1. InGa3BSb5 [R3m]: MACE-MPA-0 (machine-learned potential) conventional cell volume (hexagonal axes, Z = 3) 859.1 Å³
2. sphene (calcium titanium silicate) [C2/c]: r2SCAN volume of the conventional unit cell 368.3 Å³, number of atoms in the cell 32